Calculated properties

At the r2SCAN level, Cs$_{2}$CaF$_{4}$ [I4/mmm, tetragonal] shows a Bader volume averaged over Cs sites of 35.3 Å³, a Bader volume averaged over Ca sites of 11.3 Å³ and a Bader volume averaged over F sites of 16.8 Å³.